{"formula": "tetragonal SiS2", "sg": "I-42d", "xc": "optB88-vdW", "unit cell volume [Å³]": 262.1, "number of atoms in the cell": 12}
{"formula": "ScAl3N4", "sg": "Amm2", "xc": "r2SCAN", "volume of the conventional unit cell [Å³]": 182.2, "number of formula units Z": 2}
{"formula": "3R-silver nickelate", "sg": "R-3m", "xc": "r2SCAN", "conventional cell volume (hexagonal axes) [Å³]": 135.7, "number of formula units Z": 3}
{"formula": "LiCrO2", "sg": "Cmcm", "xc": "HSE06", "unit cell volume (16 atoms) [Å³]": 142.6, "volume per atom [Å³]": 8.915}
{"formula": "K2CdSnI6", "sg": "R3", "xc": "HSE06", "volume of the conventional unit cell (hexagonal axes, 30 atoms) [Å³]": 1297}
{"formula": "LiNa2CuSe2", "sg": "P-6m2", "xc": "PW91", "unit cell volume (6 atoms) [Å³]": 124.6}
{"formula": "Mo2AlC MAX phase", "sg": "P63/mmc", "xc": "PBEsol", "cell volume V [Å³]": 104.1, "number of formula units Z": 2, "volume per atom [Å³]": 13.01}
{"formula": "NbW2Ta", "sg": "Immm", "xc": "r2SCAN", "volume of the unit cell [Å³]": 134.1, "number of formula units Z": 2}